According to DFT (PBEsol), FeCo2Ni in P4/mmm has a magnetic moment per atom of 1.60 μB per atom.